Computed values

| formula | space group | method | phonon entropy at 50 K [J/(mol K)] | phonon entropy at 100 K [J/(mol K)] | phonon entropy at 200 K [J/(mol K)] | phonon entropy at 298 K [J/(mol K)] | phonon entropy at 600 K [J/(mol K)] | phonon entropy at 1000 K [J/(mol K)] |
|---|---|---|---|---|---|---|---|---|
| orthorhombic AgGdBaS3 | No. 63 | r2SCAN+rVV10 | 30.6 | 83.4 | 164.4 | 219.0 | 320.4 | 396.0 |